Computed values

C11H8BrHgI2N3O (C2/m, no. 12) | r2SCAN+rVV10 | mean Bader charge (Hg): 0.54 e | mean Bader charge (C): 0.38 e | mean Bader charge (O): -1.21 e | mean Bader charge (N): -1.31 e | mean Bader charge (H): 0.14 e | mean Bader charge (I): -0.29 e